Calculated properties

compound, symmetry, system, functional, remark, result
non-crystalline Hf26.2La12.9O39N21.9, -, -, r2SCAN+rVV10, a learned potential made the glass, mass density ρ_m 8.512 g/cm3; modulus of elasticity 121.565 GPa; average number of nearest neighbors per cation 6.009; mean bond distance 2.257 Å; formation energy -2.971 eV atom⁻¹
monoclinic YAg2SbS4, "P2/m, No. 10", electron carriers, r2SCAN + SOC, "The undoped crystal's own electrons and holes change the coefficient by 10 μV/K or more up to 10¹⁸ per cm³ at 600 K and up to 10¹⁹ at 900 K, and the second set's often at heavier doping and lower temperature too. Those values hang on the gap, and on giving electrons and holes the same relaxation time. r2SCAN usually makes a gap too narrow. HSE06 gives these bands a gap of 0.79 eV", Seebeck coefficient at 600 K and a carrier concentration of 1e+18 cm⁻³ -441 μV/K; Seebeck coefficient at 600 K and a carrier concentration of 1e+19 cm⁻³ -331 μV/K; Seebeck coefficient at 600 K and a carrier concentration of 1e+20 cm⁻³ -172 μV/K; Seebeck coefficient at 600 K and a carrier concentration of 1e+21 cm⁻³ -72 μV/K
orthorhombic TiMoZnAl, "Pmmm, No. 47", on the lattice of TiMoAuAl, PBEsol, -, ρ(300 K) 20 micro-ohm cm
K2TiTeO6, R3, -, HSE06, -, calculated minimum direct band gap 4.17 eV; calculated band gap in the presence of spin-orbit coupling 4.13 eV; calculated smallest same-k valence-to-conduction gap with SOC 4.17 eV
cubic LiBiS2, "Fd-3m, No. 227", -, HSEsol, -, formation energy from the elements -0.8 eV atom⁻¹
rhombohedral Mg3Ga2S6, "R3, No. 146", -, r²SCAN, -, gallium 4s occupation number per atom 0.9; band center ε_4s − E_VBM of occupied Ga states -7.67 eV; gallium 4p occupation number per atom 1.7; sulfur 3p occupation number per atom 5.0; band center ε_3p − E_VBM of occupied S states -2.14 eV
cubic Mg6ZrO8, "Fm-3m, No. 225", at 300 K, r²SCAN, -, lattice thermal conductivity (k_L) 8.7 W/mK; lattice thermal conductivity without isotope scattering 8.8 W/mK; lattice thermal conductivity at a crystallite size of 100 nm 5.6 W/mK; thermal diffusivity due to phonons 2.9 mm²/s; constant-volume heat capacity 3.01 MJ/(m³ K); heat-capacity-weighted relative anharmonic linewidth (% of phonon frequency) 2.6
TaNbS4, R3m, 2 + 2 superlattice, HSE06+D3(BJ), -, average volume per atom 18 Å^3/atom
tetragonal Ga6P2As3Sb, "P-4m2, No. 115", +1% biaxial strain in the (001) plane, r²SCAN, -, lowest optical phonon frequency at Γ (imaginary shown as negative) 51.54 cm⁻¹
cubic molybdenum dinitride (MoN2), "Fd-3m, No. 227", (1 0 0) slab, r²SCAN, -, surface energy σ 0.8 J/m²
trigonal Y2NiGa3, "P3m1, No. 156", -, r²SCAN, -, average volume per atom 20 Å^3/atom
orthorhombic TiAlN2, "Pmma, No. 51", -, MACE-MPA-0 (machine-learned potential), -, ΔE vs. P3m1 order 29.35 meV per atom
Fm-3m CaF2(110) on Pnma GdAlO3(001), -, -, r2SCAN+rVV10, -, ideal work of separation 1.29 J/m²; shortest nearest-neighbour distance across the interface 2.22 Å; dipole potential step across the interface -1.78 eV
CdZr4(PO4)6, R-3, at 300 K, r²SCAN, -, size of cubic forces relative to harmonic forces in per cent for classical thermal motion 13
TiMnNi2Ir2Al2, P-4m2, -, r²SCAN, -, absolute local spin moment on Mn including SOC 3.62 μ_B; absolute local spin moment on Ni including SOC 0.52 μ_B; net μ_spin (SOC) 4.69 μB per formula unit
Zn3BeAl8O16, P63mc, (10-10) surface, r²SCAN, -, surface energy σ 2.5 J/m²